formula & symmetry & functional & result \\
\hline
monoclinic As1 Bi1 Rh1 & P2$_1$/c & r²SCAN & average QTAIM charge of Rh -0.33 e; average QTAIM charge of Bi 0.44 e; average QTAIM charge of As -0.10 e \\
trigonal Cl6 Sb1 Tl1 Zn1 & P312 & HSE & calculated minimum direct band gap 3.83 eV; calculated E$_{gap}$ with SO coupling 3.56 eV; calculated min. direct gap (incl. SOC) 3.71 eV \\